Computed values

| compound | space group | theory | result |
|---|---|---|---|
| hexagonal Ta4GeC2Sb | #187 | r2SCAN | ΔHf -0.43 eV/atom |
| monoclinic Y3Sc3In2N8 | #10 | DD-RSH-CAM | calculated lowest direct bandgap 1.946 eV |
| V2Zn5In | C222 | r2SCAN | ρ 7.242 g/cm^3; mean nearest-neighbour (NN) spacing 2.687 Å; cell parameter a 5.445 Å; unit-cell parameter b 8.394 Å; c lattice constant 5.454 Å; mean bond length between the In site and its 12 nearest neighbours 2.820 Å |
| rhombohedral SrMgSbI | #166 | r²SCAN+rVV10 | hole effective mass in the ab plane 0.70 m0 |